With r2SCAN, we obtain for In$_2$MgSc$_9$ (space group P4/mmm) a hull distance of 33 meV per atom, a cohesive energy of 3.79 eV/atom, a DOS at the Fermi level of 0.78 per eV per atom, a Sommerfeld constant without mass enhancement of 22.1 mJ/(mol K²) and a density ρ of 3.87 g/cm^3.

Calculations on Mn$_{11}$Pd$_{21}$ (space group P4/mmm) with r²SCAN, quasi-harmonic to first order, at constant pressure, with the electrons' part, if any yield a constant-pressure heat capacity C$_p$ at 300 K computed with the r2SCAN functional of 794 J/(mol K).

Calculations on CaMg$_{11}$Rh (space group C2/m) with r2SCAN yield a hull distance of 43 meV per atom, a cohesive energy of 2.14 eV/atom, a DOS at the Fermi level of 0.49 per eV per atom, a Sommerfeld constant without mass enhancement of 15.1 mJ/(mol K²) and a density ρ of 2.33 g/cm^3.

With r2SCAN, we obtain for clinosafflorite (cobalt diarsenide) (CoAs2) a lowest zone-center optical phonon frequency (negative if imaginary) of 105.2 cm^-1, an isotropically averaged linear thermal expansion coefficient (TEC) at 300 K of 7.894 ppm/°C, a thermodynamic Grüneisen parameter γ$_{th}$ at 300 K of 1.369, a constant-pressure heat capacity (Cp) at 300 K of 68.46 J/(mol K) and a standard entropy at 298.15 K of 77.85 J/(mol K). Measurements on CoAs2 (P21/c) find a standard entropy of 92.9 J/(mol K) (298 K).